First-principles data

compound  space group  system  functional  result
C16H9NO6  Pc, #7  -  r2SCAN+rVV10  shortest H–O distance 1.01 Å; shortest C–H distance 1.08 Å; shortest C–O distance 1.21 Å; shortest O–N distance 1.23 Å; shortest C–C distance 1.38 Å
B4BiCr3O12  R32, #155  absolute temperature 600 K  r2SCAN+U  50% quantile of the κ_L-weighted phonon frequency distribution for a 100 nm grain size 120 cm-1; 90% quantile of the κ_L-weighted phonon frequency distribution for a 100 nm grain size 300 cm-1
KMo2O8Sb  P-1, #2  -  r²SCAN  calculated lowest direct energy gap with spin–orbit effects 2.66 eV
Br4ClIIn2  Cm, #8  -  MACE-MPA-0+D3(BJ) (machine-learned potential)  atomic volume 32 Å3/atom
Cl8Na2PuTl  P2/m, #10  -  r2SCAN+U  total magnetic moment per atom 0.0 μB per atom
cubic NaCl(100) deposited on monoclinic Ba2TiO4(001)  -  -  r2SCAN+rVV10  work per unit area to separate the interface into two free surfaces 0.486 J/m²; shortest interfacial contact distance 2.28 Å; interface dipole Δ 1.33 eV
AgMg2InSe4  Pmn21  -  r²SCAN  modulus of rigidity 15 GPa; tensile modulus 41 GPa
AlAu2Zr3  P4/mmm, #123  -  r²SCAN  calculated electronic band gap 0.0 eV
AuHfMnRh  F-43m, #216  -  r²SCAN  atomic volume 17 Å3/atom
CuNiV2  P4/mmm, #123  -  r²SCAN  plasma frequency ω_p 4.17 eV; r.m.s. Fermi speed 3.10 ×10⁵ m/s; figure of merit ρ_0λ 9.65 ×10⁻¹⁶ Ω m²; minimum plasma frequency 3.89 eV; largest principal value of ω_p 4.30 eV; ρ × λ (best axis) 8.76 ×10⁻¹⁶ Ω m²
CrO6PaZr  P-31c, #163  -  r2SCAN+U  depth of the other spin channel's band edge below the valence band maximum 0.31 eV; energy separation between the spin-up and spin-down conduction band minima 0.58 eV
CdCs2H6Pd  Fm-3m, #225  -  r²SCAN  VB1–VB2 splitting 1.98 eV
N4TaTi3  Pm-3m, #221  -  r²SCAN  mean linear expansion coefficient α at 100 K 3.3 ppm/°C; mean linear expansion coefficient α at 200 K 6.0 ppm/°C; mean linear expansion coefficient α at 300 K 7.5 ppm/°C; mean linear expansion coefficient α at 400 K 8.3 ppm/°C; mean linear expansion coefficient α at 500 K 8.7 ppm/°C; mean linear expansion coefficient α at 700 K 9.2 ppm/°C
TiCoAl2  Cmcm  -  r²SCAN  ΔH_f -0.4 eV/atom
ZnGa8Al5  I-4  -  r²SCAN  unscreened Drude plasma frequency ħω_p 5.40 eV; lowest principal unscreened plasma frequency 5.29 eV; lowest plasmon excitation energy 14.13 eV; −ε′/ε″ (633 nm) 0.91; solar energy absorption of an opaque layer 18 %; luminous transmittance of a 10 nm thick film 8 %
B4NbTi3  Pm, #6  -  r²SCAN  ρλ product along the least favorable axis 22.3 ×10⁻¹⁶ Ω m²